Simulation summary

According to WC, Ru4Al3Ge (Im-3m, no. 229) (remark: doubtful: it includes the strain energy of another functional's geometry) has an alloy formation enthalpy from the Pm-3m parent compounds RuAl and RuGe of -37.43 meV/atom.